Within MACE-MPA-0+D3(BJ) (machine-learned potential), zinc-blende AlAs in F-43m, No. 216 is found to have a volume of the unit cell (8 atoms) of 182.1 Å³ and a volume per atom of 22.76 Å³. BaCoMnF7 in C2, No. 5 was studied in PBE+U, where its volume of the unit cell (Z = 4) equals 558.0 Å³. Within SevenNet-l3i5 (machine-learned potential), Na3Ta2NbO9 in Cmmm, No. 65 is found to have a volume of the unit cell (Z = 2) of 381.6 Å³ and a volume per atom of 12.72 Å³. Within r²SCAN, Ba2ZrPtO6 in Fm-3m is found to have a volume of the unit cell (40 atoms) of 555.3 Å³. Within HSE06, MoCo2Ni in Fmmm, No. 69 is found to have a volume of the unit cell (Z = 4) of 178.9 Å³. Within PET-OMat-S (machine-learned potential), RbICl2 in P63/mmc, No. 194 is found to have a volume of the unit cell (Z = 2) of 391.3 Å³. Within HSE06, LaZnPO in P4/nmm, No. 129 is found to have a volume of the unit cell (Z = 2) of 145.6 Å³. Y2SH4 in R-3m, No. 166 was studied in PET-OMat-S+D3(BJ) (machine-learned potential), where its volume of the unit cell (hexagonal axes, 21 atoms) equals 241.9 Å³ and its volume per atom equals 11.52 Å³. Within LDA, NbNiSn in F-43m, No. 216 is found to have a volume of the unit cell (12 atoms) of 205.3 Å³. MnCu2BeAs in P4/nmm, No. 129 was studied in r2SCAN+rVV10, where its volume of the unit cell (Z = 2) equals 124.9 Å³. Within SevenNet-l3i5 (machine-learned potential), CaCuPbO4 in I4mm, No. 107 is found to have a volume of the unit cell (Z = 2) of 177.7 Å³. Within r2SCANh, PtTe in R-3m, No. 166 is found to have a volume of the unit cell (hexagonal axes) of 279.4 Å³ and a number of formula units Z of 6. Within r2SCAN+rVV10, Ni2Sb2Te5 in P1, No. 1 is found to have a volume of the unit cell of 1219 Å³ and a number of formula units Z of 5. MoN2 in P6422, No. 181 was studied in r2SCAN+D3(BJ), where its volume of the unit cell equals 183.1 Å³, its number of atoms in the cell equals 9 and its volume per atom equals 20.35 Å³. Within r2SCAN+SOC, Rb2AcBiS4 in P2/m, No. 10 is found to have a volume of the unit cell of 248.3 Å³, a number of formula units Z of 1 and a volume per atom of 31.04 Å³. chalcopyrite CuAlS2 was studied in PET-MAD-S 1.6+D3(BJ) (machine-learned potential), where its volume of the unit cell (Z = 4) equals 289.0 Å³.